Simulation summary

When ScPdGa2 in Pnma, No. 62 is calculated with r2SCAN, the number of 4p electrons per gallium atom in filled states is 2.3 and the centre of gravity of the occupied Ga 4p states with respect to the Fermi energy is -3.22 eV.

We ran r2SCAN on Sc3MgRh2 in P4/mmm, No. 123 and found that its number of 3d electrons per scandium atom in filled states is 1.8, its centre of gravity of the occupied Sc 3d states with respect to the Fermi energy is -2.26 eV, its number of 4d electrons per rhodium atom in filled states is 8.4 and its centre of gravity of the occupied Rh 4d states with respect to the Fermi energy is -3.04 eV.